{"formula": "monolayer SnSe2 on Ta2Se", "xc": "r²SCAN+rVV10 with HSE06 band edges", "remark": "this method failed a lab check: a barrier's change between two contacts, against spectra", "E_c − E_F at the interface [eV]": 0.125, "E_F − E_v at the interface [eV]": 1.31}